crystal, case, theory, remark, result
amorphous Si3N4, "interstitial Au, mean over sites", hybrid DFT (HSE06), this method missed its lab check in oxides; a learned potential made the glass, "vertical defect level above Ev, charge state +2 to +1 0.93 eV; vertical CTL (+2 → +1) depth from the CBM 3.23 eV; vertical defect level above Ev, charge state 0 to +1 0.78 eV; vertical CTL (0 → +1) depth from the CBM 3.38 eV"
non-crystalline Zr18.18Al18.18O63.64 (at.%), "Va_{O} defect, mean across sites", hybrid DFT (HSE06), this method missed its lab check; a learned potential made the glass, "vertical defect level above Ev, charge state -1 to 0 3.85 eV; vertical CTL (-1 → 0) depth from the CBM 1.39 eV; vertical defect level above Ev, charge state -2 to -1 4.04 eV; vertical CTL (-2 → -1) depth from the CBM 1.22 eV"
non-crystalline Sr20Ti20O60 (at.%), "C_{O} defect, mean across sites", hybrid DFT (HSE06), this method missed its lab check; a learned potential made the glass, "vertical defect level above Ev, charge state +2 to +1 4.10 eV; vertical CTL (+2 → +1) depth from the CBM 0.71 eV; vertical defect level above Ev, charge state +1 to +2 1.54 eV; vertical CTL (+1 → +2) depth from the CBM 3.27 eV; vertical defect level above Ev, charge state +1 to 0 4.45 eV; vertical CTL (+1 → 0) depth from the CBM 0.39 eV"
non-crystalline Al40O60 (at.%), "Ag_{i} defect, mean across sites", hybrid DFT (HSE06), this method missed its lab check; a learned potential made the glass, "vertical defect level above Ev, charge state +2 to +1 2.03 eV; vertical CTL (+2 → +1) depth from the CBM 3.41 eV; vertical defect level above Ev, charge state 0 to +1 2.67 eV; vertical CTL (0 → +1) depth from the CBM 2.80 eV; vertical defect level above Ev, charge state -1 to 0 2.76 eV; vertical CTL (-1 → 0) depth from the CBM 2.70 eV"
non-crystalline La20Al20O60 (at.%), "W_{Al} defect, mean across sites", hybrid DFT (HSE06), this method missed its lab check; a learned potential made the glass, "vertical defect level above Ev, charge state 0 to -1 5.26 eV; vertical CTL (0 → -1) depth from the CBM 0.01 eV; vertical defect level above Ev, charge state -1 to 0 2.98 eV; vertical CTL (-1 → 0) depth from the CBM 2.28 eV"
non-crystalline Si33.33O66.67 (at.%), "Cu_{i} defect, mean across sites", hybrid DFT (HSE06), this method missed its lab check; a learned potential made the glass; HSE06 spreads holes too much in silica, "vertical defect level above Ev, charge state +2 to +1 2.19 eV; vertical CTL (+2 → +1) depth from the CBM 5.30 eV; vertical defect level above Ev, charge state +1 to 0 6.97 eV; vertical CTL (+1 → 0) depth from the CBM 0.53 eV; vertical defect level above Ev, charge state 0 to +1 3.33 eV; vertical CTL (0 → +1) depth from the CBM 4.17 eV"
non-crystalline Hf33.33O66.67 (at.%), "Fe_{Hf} defect, mean across sites", hybrid DFT (HSE06), this method missed its lab check; a learned potential made the glass, "vertical defect level above Ev, charge state -1 to -2 4.50 eV; vertical CTL (-1 → -2) depth from the CBM 1.12 eV; vertical defect level above Ev, charge state -2 to -1 2.37 eV; vertical CTL (-2 → -1) depth from the CBM 3.25 eV; vertical defect level above Ev, charge state -3 to -2 4.29 eV; vertical CTL (-3 → -2) depth from the CBM 1.34 eV"
non-crystalline Ge33.33O66.67 (at.%), "Cu_{Ge} defect, mean across sites", hybrid DFT (HSE06), this method missed its lab check; a learned potential made the glass, "vertical defect level above Ev, charge state 0 to -1 4.17 eV; vertical CTL (0 → -1) depth from the CBM 1.06 eV; vertical defect level above Ev, charge state -1 to 0 0.88 eV; vertical CTL (-1 → 0) depth from the CBM 4.35 eV; vertical defect level above Ev, charge state -1 to -2 5.16 eV; vertical CTL (-1 → -2) depth from the CBM 0.07 eV"
non-crystalline Hf16.67Si16.67O66.67 (at.%), "Cl_{i} defect, mean across sites", hybrid DFT (HSE06), this method missed its lab check; a learned potential made the glass; only 2 of 6 sites gave a value, "vertical defect level above Ev, charge state -1 to 0 0.10 eV; vertical CTL (-1 → 0) depth from the CBM 5.87 eV"
non-crystalline La40O60 (at.%), "N_{i} defect, mean across sites", hybrid DFT (HSE06), this method missed its lab check; a learned potential made the glass, "vertical defect level above Ev, charge state 0 to +1 0.60 eV; vertical CTL (0 → +1) depth from the CBM 4.19 eV; vertical defect level above Ev, charge state 0 to -1 3.78 eV; vertical CTL (0 → -1) depth from the CBM 1.00 eV; vertical defect level above Ev, charge state -1 to 0 0.92 eV; vertical CTL (-1 → 0) depth from the CBM 3.86 eV"
non-crystalline Zr33.33O66.67 (at.%), "O_{i} defect, mean across sites", hybrid DFT (HSE06), this method missed its lab check; a learned potential made the glass, "vertical defect level above Ev, charge state +1 to 0 2.94 eV; vertical CTL (+1 → 0) depth from the CBM 2.27 eV; vertical defect level above Ev, charge state -1 to -2 3.45 eV; vertical CTL (-1 → -2) depth from the CBM 1.76 eV; vertical defect level above Ev, charge state -2 to -1 0.25 eV; vertical CTL (-2 → -1) depth from the CBM 5.00 eV"
non-crystalline Ca10Mg10Si20O60 (at.%), "Cr_{Mg} defect, mean across sites", hybrid DFT (HSE06), this method missed its lab check; a learned potential made the glass; HSE06 spreads holes too much in silica; only 1 of 6 sites gave a value, "vertical defect level above Ev, charge state 0 to -1 6.27 eV; vertical CTL (0 → -1) depth from the CBM -0.61 eV"
non-crystalline Al28.57Mg14.29O57.14 (at.%), "Rh_{Mg} defect, mean across sites", hybrid DFT (HSE06), this method missed its lab check; a learned potential made the glass; often inside a band, "vertical defect level above Ev, charge state +1 to +2 -0.53 eV; vertical CTL (+1 → +2) depth from the CBM 5.71 eV; vertical defect level above Ev, charge state 0 to -1 5.43 eV; vertical CTL (0 → -1) depth from the CBM -0.26 eV"
non-crystalline La18.18Hf18.18O63.64 (at.%), "Ge_{Hf} defect, mean across sites", hybrid DFT (HSE06), this method missed its lab check; a learned potential made the glass, "vertical defect level above Ev, charge state -2 to -1 1.07 eV; vertical CTL (-2 → -1) depth from the CBM 4.26 eV"
amorphous La2Si2O7, "C on Si's site, mean over sites", hybrid DFT (HSE06), this method missed its lab check; a learned potential made the glass; only 2 of 6 sites gave a value, "vertical defect level above Ev, charge state +1 to 0 2.63 eV; vertical CTL (+1 → 0) depth from the CBM 3.29 eV"
amorphous Al2SiO5, "Zn on Al's site, mean over sites", hybrid DFT (HSE06), this method missed its lab check; a learned potential made the glass; HSE06 spreads holes too much in silica; only 3 of 6 sites gave a value, "vertical defect level above Ev, charge state 0 to -1 2.65 eV; vertical CTL (0 → -1) depth from the CBM 3.09 eV"